First-principles data

Formula	Space group	Case	Functional	Workfunction [eV]	experimental value
Mn₄AuC₂As (112̄0) surface	P6̄m2	t_film = 7.4 Å	PBEsol	4.61	-
Mg2AgSn	P4/mmm	(100) surface, ending in 2 Mg over AgSn	r²SCAN	3.46	-
Ca₂Rh₃Ge (101̄1) surface	R3̄m	-	r²SCAN	2.64	-
AlB2-type TiB₂ (0001) surface	P6/mmm	outermost layer Ti, subsurface 2 B	r²SCAN	4.82	TiB2 (P6/mmm): work function 3.95 eV (probably effective work function, thermionic emission)
Ti₂Au (001) surface	I4/mmm	-	r²SCAN	4.58	-
C15b Laves phase MgCu₄Sn (111) surface	-	outermost layer a half layer of Sn, subsurface Cu	r²SCAN	4.27	-
LiCdBi	Pnma	(100) surface	r2SCAN+rVV10	3.76	-
MgMnRhPt (110) surface	F4̄3m	t_film = 4.3 Å	r²SCAN	4.25	-
BaLaBi₂S₆ (001) surface	P2₁/c	outermost layer Bi (out of BiS), subsurface S, S (out of BiS), Ba, S, LaS, S, Bi, S, S, Bi, S, LaS, S, Ba and BiS	r2SCAN+rVV10	4.08	-
Tb₁₆B₄Br₂₃ (111̄) surface	C2/m	outermost layer Br (out of 3 Br), subsurface Br, Br, Tb, 2 Br (out of 3 Br) and Tb	r2SCAN+rVV10	3.88	-
Hf2B2N	R-3m	(01-18) surface	PBEsol	3.96	-
CrCo3P4	Pm	(10-1) surface, ending in P over P and 2 Co	r²SCAN	5.36	-
ZrAuIn	-	(101̄0) thin film, thickness ≈ 12 Å, indices referred to the ordered cell, Ag substituted for the outermost Au	PBEsol	3.92	-
Cu₇Be₆ (150) surface	P4/m	-	r²SCAN	5.10	-
UNiAs2	P4/nmm	(101) surface	r²SCAN	4.48	-
Hf₆Zr₃N (110) surface	Cmc2₁	-	r2SCAN+rVV10	3.67	-